First-principles data

Task: estimate the DFT (r2SCAN) result for GaIn5Ca6 [No. 65].
Answer: free-carrier plasma frequency 5.89 eV, Fermi-surface rms average of vF 9.29 ×10⁵ m/s, ρ0λ product 13.6 ×10⁻¹⁶ Ω m², minimum plasma energy ħω_p 5.58 eV, Drude plasma energy (maximum over directions) 6.05 eV and ρ × λ (best axis) 12.9 ×10⁻¹⁶ Ω m²

Q: What does DFT (r2SCAN) give for Co2Fe5 [No. 12]?
A: The free-carrier plasma frequency is 6.22 eV, the Fermi-surface rms average of vF is 6.70 ×10⁵ m/s, the ρ0λ product is 10.7 ×10⁻¹⁶ Ω m², the minimum plasma energy ħω_p is 6.10 eV, the Drude plasma energy (maximum over directions) is 6.33 eV and the ρ × λ (best axis) is 10.4 ×10⁻¹⁶ Ω m².

Task: estimate the DFT (r2SCAN) result for Hf4V3Mn5 [Amm2].
Answer: free-carrier plasma frequency 1.97 eV, Fermi-surface rms average of vF 2.07 ×10⁵ m/s, ρ0λ product 28.2 ×10⁻¹⁶ Ω m², minimum plasma energy ħω_p 1.87 eV, Drude plasma energy (maximum over directions) 2.11 eV and ρ × λ (best axis) 23.9 ×10⁻¹⁶ Ω m²

Task: estimate the r²SCAN+rVV10 result for SrCa2F [Fd-3m].
Answer: free-carrier plasma frequency 2.69 eV, Fermi-surface rms average of vF 4.94 ×10⁵ m/s and ρ0λ product 35.9 ×10⁻¹⁶ Ω m²

Task: estimate the DFT (r2SCAN) result for InZnBa [No. 194].
Answer: free-carrier plasma frequency 2.52 eV, Fermi-surface rms average of vF 5.61 ×10⁵ m/s, ρ0λ product 48.3 ×10⁻¹⁶ Ω m², minimum plasma energy ħω_p 2.30 eV, Drude plasma energy (maximum over directions) 2.90 eV and ρ × λ (best axis) 37.6 ×10⁻¹⁶ Ω m²

Task: estimate the r²SCAN+rVV10 result for tellurium [No. 58].
Answer: free-carrier plasma frequency 6.67 eV, Fermi-surface rms average of vF 10.9 ×10⁵ m/s, ρ0λ product 13.7 ×10⁻¹⁶ Ω m², minimum plasma energy ħω_p 1.71 eV, Drude plasma energy (maximum over directions) 10.43 eV and ρ × λ (best axis) 6.68 ×10⁻¹⁶ Ω m²

Q: What does DFT (r2SCAN) give for Sc4Se2S [Cmmm]?
A: The free-carrier plasma frequency is 2.61 eV, the Fermi-surface rms average of vF is 3.39 ×10⁵ m/s, the ρ0λ product is 26.5 ×10⁻¹⁶ Ω m², the minimum plasma energy ħω_p is 2.09 eV, the Drude plasma energy (maximum over directions) is 3.11 eV and the ρ × λ (best axis) is 20.3 ×10⁻¹⁶ Ω m².

Q: What does DFT (r2SCAN) give for MgIr4B4 [P42/nmc]?
A: The free-carrier plasma frequency is 3.91 eV, the Fermi-surface rms average of vF is 4.84 ×10⁵ m/s, the ρ0λ product is 16.6 ×10⁻¹⁶ Ω m², the minimum plasma energy ħω_p is 3.27 eV, the Drude plasma energy (maximum over directions) is 4.20 eV and the ρ × λ (best axis) is 14.9 ×10⁻¹⁶ Ω m².

Q: What does DFT (r2SCAN) give for Rh2La5Ge5 [No. 12]?
A: The free-carrier plasma frequency is 2.29 eV, the Fermi-surface rms average of vF is 3.30 ×10⁵ m/s, the ρ0λ product is 33.5 ×10⁻¹⁶ Ω m², the minimum plasma energy ħω_p is 1.65 eV, the Drude plasma energy (maximum over directions) is 2.88 eV and the ρ × λ (best axis) is 22.5 ×10⁻¹⁶ Ω m².

Q: What does r²SCAN+rVV10 give for Bi2Sc [No. 139]?
A: The free-carrier plasma frequency is 4.36 eV, the Fermi-surface rms average of vF is 7.22 ×10⁵ m/s, the ρ0λ product is 20.6 ×10⁻¹⁶ Ω m², the minimum plasma energy ħω_p is 3.67 eV, the Drude plasma energy (maximum over directions) is 4.67 eV and the ρ × λ (best axis) is 18.6 ×10⁻¹⁶ Ω m².

Q: What does DFT (r2SCAN) give for IrFe3La2Ge4 [No. 115]?
A: The free-carrier plasma frequency is 1.56 eV, the Fermi-surface rms average of vF is 2.14 ×10⁵ m/s, the ρ0λ product is 47.1 ×10⁻¹⁶ Ω m², the minimum plasma energy ħω_p is 1.37 eV, the Drude plasma energy (maximum over directions) is 1.89 eV and the ρ × λ (best axis) is 35.5 ×10⁻¹⁶ Ω m².

Task: estimate the DFT (r2SCAN) result for Rh5NbSi [No. 123].
Answer: free-carrier plasma frequency 4.95 eV, Fermi-surface rms average of vF 4.93 ×10⁵ m/s, ρ0λ product 11.2 ×10⁻¹⁶ Ω m², minimum plasma energy ħω_p 4.89 eV, Drude plasma energy (maximum over directions) 5.05 eV and ρ × λ (best axis) 10.6 ×10⁻¹⁶ Ω m²

Q: What does DFT (r2SCAN) give for Pt5Cr [No. 189]?
A: The free-carrier plasma frequency is 4.83 eV, the Fermi-surface rms average of vF is 3.42 ×10⁵ m/s, the ρ0λ product is 8.13 ×10⁻¹⁶ Ω m², the minimum plasma energy ħω_p is 3.71 eV, the Drude plasma energy (maximum over directions) is 5.30 eV and the ρ × λ (best axis) is 7.07 ×10⁻¹⁶ Ω m².

Task: estimate the DFT (r2SCAN) result for Pd2CaGe2 [No. 139].
Answer: free-carrier plasma frequency 5.47 eV, Fermi-surface rms average of vF 6.58 ×10⁵ m/s, ρ0λ product 11.2 ×10⁻¹⁶ Ω m², minimum plasma energy ħω_p 5.28 eV, Drude plasma energy (maximum over directions) 5.84 eV and ρ × λ (best axis) 11.0 ×10⁻¹⁶ Ω m²

Q: What does DFT (r2SCAN) give for AuZn4 [I4/m]?
A: The free-carrier plasma frequency is 8.11 eV, the Fermi-surface rms average of vF is 12.5 ×10⁵ m/s, the ρ0λ product is 10.1 ×10⁻¹⁶ Ω m², the minimum plasma energy ħω_p is 8.01 eV, the Drude plasma energy (maximum over directions) is 8.29 eV and the ρ × λ (best axis) is 9.69 ×10⁻¹⁶ Ω m².

Q: What does DFT (r2SCAN) give for ScMnAu4 [P4/mmm]?
A: The free-carrier plasma frequency is 4.65 eV, the Fermi-surface rms average of vF is 6.44 ×10⁵ m/s, the ρ0λ product is 15.7 ×10⁻¹⁶ Ω m², the minimum plasma energy ħω_p is 3.45 eV, the Drude plasma energy (maximum over directions) is 5.14 eV and the ρ × λ (best axis) is 13.9 ×10⁻¹⁶ Ω m².